First-principles data

Within r2SCAN + spin-orbit coupling, electrons in CsDyS2 (space group P63/mmc) is found to have a (PF/τ)_max (300 K) of 11 ×10¹⁰ W/(m K² s), a (PF/τ)_max (600 K) of 30 ×10¹⁰ W/(m K² s) and a (PF/τ)_max (900 K) of 51 ×10¹⁰ W/(m K² s).
CB electrons in Ge(PO4)F (space group #62) was studied in HSE06 + spin-orbit coupling, where its (PF/τ)_max (300 K) equals 3.1 ×10¹⁰ W/(m K² s), its (PF/τ)_max (600 K) equals 8.5 ×10¹⁰ W/(m K² s) and its (PF/τ)_max (900 K) equals 15 ×10¹⁰ W/(m K² s).
Within r2SCAN + spin-orbit coupling, free holes in YInSeS (space group #187) (remark: The undoped crystal's own electrons and holes change the coefficient by 10 μV/K or more up to 10¹⁸ per cm³ at 900 K, and the second set's often at heavier doping and lower temperature too. Those values hang on the gap, and on giving electrons and holes the same relaxation time. r2SCAN usually makes a gap too narrow. HSE06 gives these bands a gap of 1.16 eV) is found to have a (PF/τ)_max (300 K) of 2.5 ×10¹⁰ W/(m K² s) and a (PF/τ)_max (600 K) of 6.4 ×10¹⁰ W/(m K² s).
Within r2SCAN + spin-orbit coupling, CB electrons in ZrTi2Ni2Pd2As4 (space group #6) (remark: The undoped crystal's own electrons and holes change the coefficient by 10 μV/K or more up to 10²¹ per cm³ at 300 K, up to 10²¹ at 600 K and up to 10²¹ at 900 K, and the second set's often at heavier doping and lower temperature too. Those values hang on the overlap, and on giving electrons and holes the same relaxation time. r2SCAN can close a real gap) is found to have a (PF/τ)_max (300 K) of 6.0 ×10¹⁰ W/(m K² s), a (PF/τ)_max (600 K) of 7.5 ×10¹⁰ W/(m K² s) and a (PF/τ)_max (900 K) of 3.4 ×10¹⁰ W/(m K² s).
CB electrons in BaAu2SnSeS3 (space group #1) was studied in r2SCAN + spin-orbit coupling (remark: The undoped crystal's own electrons and holes change the coefficient by 10 μV/K or more up to 10¹⁸ per cm³ at 900 K, and the second set's often at heavier doping and lower temperature too. Those values hang on the gap, and on giving electrons and holes the same relaxation time. r2SCAN usually makes a gap too narrow. HSE06 gives these bands a gap of 1.42 eV), where its maximum S²σ/τ at 300 K for abs(S) ≥ 100 μV/K equals 2.6 ×10¹⁰ W/(m K² s) and its maximum S²σ/τ at 600 K for abs(S) ≥ 100 μV/K equals 9.9 ×10¹⁰ W/(m K² s).
Within HSE06 + spin-orbit coupling, CB electrons in GaTiSbO6 (space group #102) is found to have a maximum S²σ/τ at 600 K for abs(S) ≥ 100 μV/K of 15 ×10¹⁰ W/(m K² s).
Holes in Cs3PtH5 (space group P4/mbm) was studied in HSE06 + spin-orbit coupling, where its (PF/τ)_max (600 K) equals 9.9 ×10¹⁰ W/(m K² s) and its (PF/τ)_max (900 K) equals 17 ×10¹⁰ W/(m K² s).
CB electrons in cubic antiperovskite Ca3BiN was studied in HSE06 + spin-orbit coupling, where its maximum S²σ/τ at 600 K for abs(S) ≥ 100 μV/K equals 14 ×10¹⁰ W/(m K² s).
Electrons in CaIn2P2 (space group R-3m) was studied in HSE06 + spin-orbit coupling, where its maximum S²σ/τ at 300 K for abs(S) ≥ 100 μV/K equals 7.3 ×10¹⁰ W/(m K² s).
CB electrons in diindium pentatelluride(I) was studied in r2SCAN + spin-orbit coupling (remark: The undoped crystal's own electrons and holes change the coefficient by 10 μV/K or more up to 10¹⁸ per cm³ at 900 K, and the second set's often at heavier doping and lower temperature too. Those values hang on the gap, and on giving electrons and holes the same relaxation time. r2SCAN usually makes a gap too narrow. HSE06 gives these bands a gap of 1.22 eV), where its (PF/τ)_max (300 K) equals 5.2 ×10¹⁰ W/(m K² s), its (PF/τ)_max (600 K) equals 13 ×10¹⁰ W/(m K² s) and its (PF/τ)_max (900 K) equals 20 ×10¹⁰ W/(m K² s).
Within r2SCAN + spin-orbit coupling, CB electrons in SrYAgTe2S (space group #63) (remark: The undoped crystal's own electrons and holes change the coefficient by 10 μV/K or more up to 10¹⁸ per cm³ at 900 K, and the second set's often at heavier doping and lower temperature too. Those values hang on the gap, and on giving electrons and holes the same relaxation time. r2SCAN usually makes a gap too narrow. HSE06 gives these bands a gap of 1.39 eV) is found to have a (PF/τ)_max (300 K) of 3.4 ×10¹⁰ W/(m K² s), a (PF/τ)_max (600 K) of 10 ×10¹⁰ W/(m K² s) and a (PF/τ)_max (900 K) of 20 ×10¹⁰ W/(m K² s).
Within r2SCAN + spin-orbit coupling, holes in In4AsP3 (space group P-43m) (remark: The undoped crystal's own electrons and holes change the coefficient by 10 μV/K or more up to 10¹⁸ per cm³ at 900 K, and the second set's often at heavier doping and lower temperature too. Those values hang on the gap, and on giving electrons and holes the same relaxation time. r2SCAN usually makes a gap too narrow. HSE06 gives these bands a gap of 1.10 eV) is found to have a maximum S²σ/τ at 300 K for abs(S) ≥ 100 μV/K of 10 ×10¹⁰ W/(m K² s).
Electrons in BaCl2·2H2O (space group P21/c) was studied in r2SCAN + spin-orbit coupling, where its (PF/τ)_max (300 K) equals 2.7 ×10¹⁰ W/(m K² s), its (PF/τ)_max (600 K) equals 7.2 ×10¹⁰ W/(m K² s) and its (PF/τ)_max (900 K) equals 13 ×10¹⁰ W/(m K² s).
CB electrons in GeSiSe3 (space group #12) was studied in r2SCAN + spin-orbit coupling (remark: The undoped crystal's own electrons and holes change the coefficient by 10 μV/K or more up to 10¹⁸ per cm³ at 900 K, and the second set's often at heavier doping and lower temperature too. Those values hang on the gap, and on giving electrons and holes the same relaxation time. r2SCAN usually makes a gap too narrow. HSE06 gives these bands a gap of 1.55 eV), where its maximum S²σ/τ at 300 K for abs(S) ≥ 100 μV/K equals 5.0 ×10¹⁰ W/(m K² s) and its maximum S²σ/τ at 600 K for abs(S) ≥ 100 μV/K equals 14 ×10¹⁰ W/(m K² s).
CB electrons in BaCa2In6O12 (space group #174) was studied in r2SCAN + spin-orbit coupling, where its (PF/τ)_max (300 K) equals 2.2 ×10¹⁰ W/(m K² s), its (PF/τ)_max (600 K) equals 6.0 ×10¹⁰ W/(m K² s) and its (PF/τ)_max (900 K) equals 11 ×10¹⁰ W/(m K² s).
Within HSE06, CB electrons in Li3PrBi2 (space group #164) is found to have a (PF/τ)_max (300 K) of 12 ×10¹⁰ W/(m K² s), a (PF/τ)_max (600 K) of 39 ×10¹⁰ W/(m K² s) and a (PF/τ)_max (900 K) of 71 ×10¹⁰ W/(m K² s).
CB electrons in NaSCN·2H2O (space group #15) was studied in HSE06 + spin-orbit coupling, where its (PF/τ)_max (300 K) equals 4.7 ×10¹⁰ W/(m K² s), its (PF/τ)_max (600 K) equals 11 ×10¹⁰ W/(m K² s) and its (PF/τ)_max (900 K) equals 17 ×10¹⁰ W/(m K² s).
Holes in Ca6ZrS8 (space group Fm-3m) was studied in HSE06 + spin-orbit coupling, where its (PF/τ)_max (300 K) equals 9.6 ×10¹⁰ W/(m K² s), its (PF/τ)_max (600 K) equals 27 ×10¹⁰ W/(m K² s) and its (PF/τ)_max (900 K) equals 39 ×10¹⁰ W/(m K² s).
Within r2SCAN + spin-orbit coupling, electrons in BaSrGa4O8 (space group Imm2) is found to have a (PF/τ)_max (300 K) of 2.5 ×10¹⁰ W/(m K² s), a (PF/τ)_max (600 K) of 7.0 ×10¹⁰ W/(m K² s) and a (PF/τ)_max (900 K) of 13 ×10¹⁰ W/(m K² s).
Holes in InGeO3 (space group P-31m) was studied in HSE06 + spin-orbit coupling, where its maximum S²σ/τ at 300 K for abs(S) ≥ 100 μV/K equals 12 ×10¹⁰ W/(m K² s).
CB electrons in BaSrZn2F8 (space group #82) was studied in r2SCAN + spin-orbit coupling, where its (PF/τ)_max (300 K) equals 3.1 ×10¹⁰ W/(m K² s), its (PF/τ)_max (600 K) equals 8.6 ×10¹⁰ W/(m K² s) and its (PF/τ)_max (900 K) equals 16 ×10¹⁰ W/(m K² s).
Within HSE06 + spin-orbit coupling, free holes in AgRhSe2 (space group #166) is found to have a maximum S²σ/τ at 300 K for abs(S) ≥ 100 μV/K of 4.0 ×10¹⁰ W/(m K² s).
Within HSE06 + spin-orbit coupling, CB electrons in In2P2O7 (space group #14) is found to have a (PF/τ)_max (300 K) of 7.3 ×10¹⁰ W/(m K² s), a (PF/τ)_max (600 K) of 16 ×10¹⁰ W/(m K² s) and a (PF/τ)_max (900 K) of 19 ×10¹⁰ W/(m K² s).
CB electrons in Sr6SnO8 (space group #225) was studied in r2SCAN + spin-orbit coupling, where its (PF/τ)_max (300 K) equals 2.6 ×10¹⁰ W/(m K² s), its (PF/τ)_max (600 K) equals 7.3 ×10¹⁰ W/(m K² s) and its (PF/τ)_max (900 K) equals 13 ×10¹⁰ W/(m K² s).
Within r2SCAN + spin-orbit coupling, CB electrons in L12 Pt3Pb (remark: The undoped crystal's own electrons and holes change the coefficient by 10 μV/K or more up to 10²¹ per cm³ at 300 K, up to 10²¹ at 600 K and up to 10²¹ at 900 K, and the second set's often at heavier doping and lower temperature too. Those values, of which some even have their sign reversed, hang on the overlap, and on giving electrons and holes the same relaxation time. HSE06 gives these bands no gap) is found to have a (PF/τ)_max (300 K) of 0.28 ×10¹⁰ W/(m K² s), a (PF/τ)_max (600 K) of 1.7 ×10¹⁰ W/(m K² s) and a (PF/τ)_max (900 K) of 4.8 ×10¹⁰ W/(m K² s).
Within HSE06 + spin-orbit coupling, free holes in Ca2ZrTiO6 (space group #14) is found to have a (PF/τ)_max (300 K) of 16 ×10¹⁰ W/(m K² s), a (PF/τ)_max (600 K) of 29 ×10¹⁰ W/(m K² s) and a (PF/τ)_max (900 K) of 35 ×10¹⁰ W/(m K² s).
Within r2SCAN + spin-orbit coupling, CB electrons in GeAs2Te4 (space group #166) (remark: The undoped crystal's own electrons and holes change the coefficient by 10 μV/K or more up to 10¹⁸ per cm³ at 300 K, up to 10¹⁹ at 600 K and up to 10²⁰ at 900 K, and the second set's often at heavier doping and lower temperature too. Those values hang on the gap, and on giving electrons and holes the same relaxation time. r2SCAN usually makes a gap too narrow. HSE06 gives these bands a gap of 0.31 eV) is found to have a maximum S²σ/τ at 300 K for abs(S) ≥ 100 μV/K of 17 ×10¹⁰ W/(m K² s).
Within r2SCAN + spin-orbit coupling, holes in Cu2ZnSnSe4 (space group I-42m) (remark: The undoped crystal's own electrons and holes change the coefficient by 10 μV/K or more up to 10¹⁹ per cm³ at 300 K, up to 10²⁰ at 600 K and up to 10²⁰ at 900 K, and the second set's often at heavier doping and lower temperature too. Those values, of which some even have their sign reversed, hang on the gap, and on giving electrons and holes the same relaxation time. r2SCAN usually makes a gap too narrow. HSE06 gives these bands a gap of 0.57 eV) is found to have a maximum S²σ/τ at 300 K for abs(S) ≥ 100 μV/K of 12 ×10¹⁰ W/(m K² s).
CB electrons in Hg2CdSe2S (space group #36) was studied in HSE06 + spin-orbit coupling, where its (PF/τ)_max (300 K) equals 0.91 ×10¹⁰ W/(m K² s), its (PF/τ)_max (600 K) equals 2.6 ×10¹⁰ W/(m K² s) and its (PF/τ)_max (900 K) equals 4.7 ×10¹⁰ W/(m K² s).
Within r2SCAN + spin-orbit coupling, CB electrons in GeOF2 (space group #52) is found to have a (PF/τ)_max (300 K) of 3.3 ×10¹⁰ W/(m K² s), a (PF/τ)_max (600 K) of 9.3 ×10¹⁰ W/(m K² s) and a (PF/τ)_max (900 K) of 16 ×10¹⁰ W/(m K² s).
Free holes in SrCu2GeSe4 (space group #40) was studied in r2SCAN + spin-orbit coupling (remark: The undoped crystal's own electrons and holes change the coefficient by 10 μV/K or more up to 10¹⁹ per cm³ at 900 K, and the second set's often at heavier doping and lower temperature too. Those values hang on the gap, and on giving electrons and holes the same relaxation time. r2SCAN usually makes a gap too narrow. HSE06 gives these bands a gap of 1.70 eV), where its (PF/τ)_max (300 K) equals 8.3 ×10¹⁰ W/(m K² s), its (PF/τ)_max (600 K) equals 21 ×10¹⁰ W/(m K² s) and its (PF/τ)_max (900 K) equals 30 ×10¹⁰ W/(m K² s).
Within r2SCAN + spin-orbit coupling, free holes in NaCl-type dysprosium phosphide (remark: The undoped crystal's own electrons and holes change the coefficient by 10 μV/K or more up to 10²⁰ per cm³ at 300 K, up to 10²¹ at 600 K and up to 10²¹ at 900 K, and the second set's often at heavier doping and lower temperature too. Those values, of which some even have their sign reversed, hang on the overlap, and on giving electrons and holes the same relaxation time. r2SCAN can close a real gap. In the DFT code and without spin-orbit coupling, HSE06 gives these bands no gap) is found to have a (PF/τ)_max (300 K) of 0.91 ×10¹⁰ W/(m K² s), a (PF/τ)_max (600 K) of 3.8 ×10¹⁰ W/(m K² s) and a (PF/τ)_max (900 K) of 8.2 ×10¹⁰ W/(m K² s).